Task: estimate the r²SCAN+rVV10 result for As2Se3 in No. 163.
Answer: worst-axis ρ_0λ 421 ×10⁻¹⁶ Ω m²

Task: estimate the r2SCAN meta-GGA result for Al3PtTa2 in No. 166.
Answer: worst-axis ρ_0λ 16.7 ×10⁻¹⁶ Ω m²

Task: estimate the r2SCAN meta-GGA result for Fe2HfSi2 in No. 139.
Answer: worst-axis ρ_0λ 28.9 ×10⁻¹⁶ Ω m²

Task: estimate the r2SCAN meta-GGA result for MnFeAl in I4mm.
Answer: worst-axis ρ_0λ 11.4 ×10⁻¹⁶ Ω m² and degree of transport spin polarisation 74 %

Q: What does r2SCAN meta-GGA give for W5Mn in Cmmm?
A: The worst-axis ρ_0λ is 15.5 ×10⁻¹⁶ Ω m² and the degree of transport spin polarisation is -30 %.

Q: What does r2SCAN meta-GGA give for ScCa4S5 in No. 139?
A: The worst-axis ρ_0λ is 275 ×10⁻¹⁶ Ω m².

Q: What does r2SCAN meta-GGA give for AlCa2Ge in No. 38?
A: The worst-axis ρ_0λ is 100 ×10⁻¹⁶ Ω m².

Task: estimate the r2SCAN meta-GGA result for Zn8Au5Pd in No. 82.
Answer: worst-axis ρ_0λ 13.3 ×10⁻¹⁶ Ω m²

Q: What does r2SCAN meta-GGA give for MnNb2Ti3 in No. 11?
A: The worst-axis ρ_0λ is 14.8 ×10⁻¹⁶ Ω m² and the degree of transport spin polarisation is 10 %.

Task: estimate the r2SCAN meta-GGA result for Co4Mn3Ge6 in No. 35.
Answer: worst-axis ρ_0λ 55.1 ×10⁻¹⁶ Ω m² and degree of transport spin polarisation 38 %

Task: estimate the r2SCAN meta-GGA result for IrY2 in No. 62.
Answer: worst-axis ρ_0λ 35.1 ×10⁻¹⁶ Ω m²

Task: estimate the r2SCAN meta-GGA result for NbVW6 in Cmmm.
Answer: worst-axis ρ_0λ 11.4 ×10⁻¹⁶ Ω m²

Q: What does r2SCAN meta-GGA give for ThGeN in No. 11?
A: The worst-axis ρ_0λ is 57.4 ×10⁻¹⁶ Ω m².

Q: What does r2SCAN meta-GGA give for Zn2Cu5Ni in No. 123?
A: The worst-axis ρ_0λ is 7.97 ×10⁻¹⁶ Ω m².

Q: What does r2SCAN meta-GGA give for Ba6Os2ON6 in R-3?
A: The worst-axis ρ_0λ is 192 ×10⁻¹⁶ Ω m² and the degree of transport spin polarisation is 100 %.

Q: What does r2SCAN meta-GGA give for LaFeNi4 in P-6m2?
A: The worst-axis ρ_0λ is 16.3 ×10⁻¹⁶ Ω m² and the degree of transport spin polarisation is 27 %.

Q: What does r2SCAN meta-GGA give for Pt4Pd3W2 in No. 12?
A: The worst-axis ρ_0λ is 23.9 ×10⁻¹⁶ Ω m².

Q: What does r2SCAN meta-GGA give for Pd2ZrSr in No. 123?
A: The worst-axis ρ_0λ is 19.7 ×10⁻¹⁶ Ω m².

Task: estimate the r2SCAN meta-GGA result for CuSn2 in Pnma.
Answer: worst-axis ρ_0λ 14.0 ×10⁻¹⁶ Ω m²

Q: What does r2SCAN meta-GGA give for La8Y2Mg in C2/m?
A: The worst-axis ρ_0λ is 27.8 ×10⁻¹⁶ Ω m².

Q: What does r2SCAN meta-GGA give for Fe2IrGa in P4/mmm?
A: The worst-axis ρ_0λ is 13.9 ×10⁻¹⁶ Ω m² and the degree of transport spin polarisation is 19 %.

Q: What does r2SCAN meta-GGA give for SnIn3Au4Sr2 in No. 115?
A: The worst-axis ρ_0λ is 54.5 ×10⁻¹⁶ Ω m².

Task: estimate the r2SCAN meta-GGA result for AlZn7La2 in No. 115.
Answer: worst-axis ρ_0λ 19.9 ×10⁻¹⁶ Ω m²

Q: What does r2SCAN meta-GGA give for GaIn3Pt in No. 12?
A: The worst-axis ρ_0λ is 17.2 ×10⁻¹⁶ Ω m².